Computed values

According to DFT (r2SCAN), NpMn2Si2 in I4/mmm has a ΔH_f of -0.57 eV atom⁻¹. According to revTPSS, tetragonal Zr-Al compound Zr₄Al in I4/mmm (remark: doubtful: it includes the strain energy of another functional's geometry) has a ΔH_f of -0.15 eV atom⁻¹. At the DFT (r2SCAN) level, tetragonal Ti-Ni-Zn compound Ti₃NiZn₂ in P4mm shows a ΔH_f of -0.27 eV atom⁻¹. According to DFT (r2SCAN), tetragonal Ta-W compound Ta₈W in I4/mmm has a ΔH_f of -0.02 eV atom⁻¹. According to DFT (r2SCAN), orthorhombic Hf-Al compound Hf₂Al₃ in Fdd2 has a ΔH_f of -0.48 eV atom⁻¹. At the DFT (r2SCAN) level, orthorhombic La-Cu-Ga compound La₃Cu₂Ga in Cmmm shows a ΔH_f of -0.27 eV atom⁻¹. According to DFT (r2SCAN), triclinic Cd₃(BO₃)₂ in P-1 has a ΔH_f of -1.92 eV atom⁻¹. According to SCAN, tetragonal La-Ir-Al compound LaIr₅Al₂ in I4/mmm (remark: doubtful: it includes the strain energy of another functional's geometry) has a ΔH_f of -0.60 eV atom⁻¹.